Calculated properties

## Dy2Ni2In (Cmmm)
r²SCAN results
electrons per atom (filled shells, Dy 5d): 2.2
band centre from the Fermi level (filled shells, Dy 5d): -2.31 eV
electrons per atom (filled shells, Ni 3d): 8.9
band centre from the Fermi level (filled shells, Ni 3d): -1.92 eV
electrons per atom (filled shells, In 5s): 1.2
band centre from the Fermi level (filled shells, In 5s): -5.73 eV

## C16H20CuN14 (P-1)
r²SCAN+rVV10 results
electrons per atom (filled shells, H 1s): 0.7
band centre from the valence band top (filled shells, H 1s): -6.50 eV

## GdOHS (P21/m)
r²SCAN results
electrons per atom (filled shells, Gd 5d): 1.5
band centre from the valence band top (filled shells, Gd 5d): -3.30 eV
electrons per atom (filled shells, Gd 4f): 7.1
band centre from the valence band top (filled shells, Gd 4f): -3.73 eV
electrons per atom (filled shells, O 2p): 4.9
band centre from the valence band top (filled shells, O 2p): -4.26 eV

## C18H16N2O2S2 (P-1)
r²SCAN+rVV10 results
electrons per atom (filled shells, N 2p): 3.7
band centre from the valence band top (filled shells, N 2p): -3.23 eV
electrons per atom (filled shells, S 3p): 3.8
band centre from the valence band top (filled shells, S 3p): -2.92 eV